Computed values

1. hcp indium: vdW-DF unit cell volume 63.66 Å³, number of atoms in the cell 2, volume per atom 31.83 Å³
2. EuBO3 (P212121): r²SCAN cell volume V (20 atoms) 215.0 Å³
3. ZrNbSe3Te (Pm): r2SCAN+rVV10 volume of the unit cell 298.0 Å³, number of formula units Z 2
4. NH4CdPO4·H2O (Pnma): r2SCAN+rVV10 volume of the unit cell (Z = 4) 506.2 Å³
5. MgZn2SSe2 (Cm): GGA-PBEsol unit-cell volume 268.9 Å³, number of formula units Z 2, volume per atom 22.41 Å³
6. TiCr6Ge6 (P6/mmm): GGA-PBE conventional cell volume 179.9 Å³, number of atoms in the cell 13
7. La2Se3 (lanthanum(III) selenide) (C2/c): GGA-PBEsol unit-cell volume (Z = 4) 670.2 Å³
8. Sr2HfNbO6 (P4/mmm): r²SCAN volume of the conventional unit cell (10 atoms) 135.1 Å³
9. Pt2Au2CdGe (P-6m2): GGA-PBE unit cell volume 104.3 Å³, number of atoms in the cell 6, volume per atom 17.38 Å³
10. Pb4ZnS4Te (Imm2): DFT-LDA volume of the conventional unit cell 612.9 Å³, number of atoms in the cell 20
11. Y2Mn3Ge5 (Ibam): r²SCAN volume of the conventional unit cell (40 atoms) 712.0 Å³
12. Ta5W (C2/m): HSE cell volume V (12 atoms) 212.2 Å³, volume per atom 17.68 Å³
13. LaCoAgSi2 (F222): GGA-PBEsol volume of the conventional unit cell (Z = 4) 347.7 Å³
14. Ge2Sc2SeTe4 (Cm): DFT-LDA cell volume V (18 atoms) 476.4 Å³
15. MgHgO2 (R-3m): HSEsol unit cell volume (hexagonal axes) 157.0 Å³, number of formula units Z 3
16. VN (vanadium nitride) (Fm-3m): GFN1-xTB (tight binding) volume of the conventional unit cell 66.65 Å³, number of formula units Z 4
17. Hg2S (Pn-3m): PET-MAD-S 1.6 (machine-learned potential) cell volume (Z = 2) 206.4 Å³, volume per atom 34.40 Å³
18. Sc4AlGaN6 (C2/m): GGA-PBEsol conventional cell volume 251.0 Å³, number of atoms in the cell 24
19. Bi4Re2O13 (P21): vdW-DF-cx unit-cell volume 597.7 Å³, number of formula units Z 2
20. HfO3 (R-3m): GGA-PBEsol unit cell volume (hexagonal axes) 200.5 Å³, number of atoms in the cell 12, volume per atom 16.71 Å³
21. InAlNBr (R3m): rev-vdW-DF2 unit cell volume (hexagonal axes) 254.8 Å³, number of atoms in the cell 12
22. Ge2ON2 (Pnma): r²SCAN unit cell volume (20 atoms) 267.0 Å³, volume per atom 13.35 Å³
23. YLu3Sc4In2N10 (C2): MACE-MPA-0 (machine-learned potential) unit cell volume (40 atoms) 503.5 Å³
24. Ca3Ga2Sn2 (Immm): r²SCAN volume of the unit cell 382.1 Å³, number of formula units Z 2
25. CsRbMg2SbP (P-3m1): r²SCAN unit cell volume 425.7 Å³, number of formula units Z 2
26. Tl2ClI (Amm2): rev-vdW-DF2 unit cell volume 283.9 Å³, number of formula units Z 2
27. HfTi2SnO8 (Imm2): SevenNet-0 (machine-learned potential) volume of the unit cell 281.1 Å³, number of atoms in the cell 24
28. ordered Zr0.5Ti0.5CrAs (Pmc21): r²SCAN conventional cell volume 191.5 Å³, number of atoms in the cell 12, volume per atom 15.96 Å³
29. CuSiAsS (R3m): r²SCAN volume of the unit cell (hexagonal axes) 228.1 Å³, number of formula units Z 3, volume per atom 19.00 Å³
30. Cs2TiSb2S6 (P-3): r2SCAN+rVV10 unit-cell volume 315.9 Å³, number of atoms in the cell 11
31. AlCl3 (R-3c): r²SCAN unit cell volume (hexagonal axes, 24 atoms) 488.8 Å³
32. Li2SnS2 (P-3m1): r²SCAN cell volume V 97.95 Å³, number of atoms in the cell 5